Al2NP (Pmn21, orthorhombic) by rMS-RPBEl => volume of the conventional unit cell (Z = 2) 119.3 Å³
CsAlTe2 (C2/c) by r²SCAN => volume of the conventional unit cell (Z = 4) 673.9 Å³
Sn5SbTe4 (I4/mmm) by optB86b-vdW => volume of the conventional unit cell 628.6 Å³, number of atoms in the cell 20, volume per atom 31.43 Å³
Sr4AlVO8 (C2/m) by PET-MAD-S 1.6 (machine-learned potential) => volume of the conventional unit cell (Z = 2) 359.9 Å³
FeHfZn4 (F-43m, cubic) by SevenNet-l3i5 (machine-learned potential) => volume of the conventional unit cell 348.9 Å³, number of formula units Z 4
Sc2Se3 (R-3c, rhombohedral) by GGA-PBEsol => volume of the conventional unit cell (hexagonal axes, 30 atoms) 705.0 Å³
LaPSc (I4/mmm, tetragonal) by r²SCAN => volume of the conventional unit cell (Z = 4) 284.4 Å³
LiMgP7 (P213, cubic) by r²SCAN+rVV10 => volume of the conventional unit cell 701.3 Å³, number of atoms in the cell 36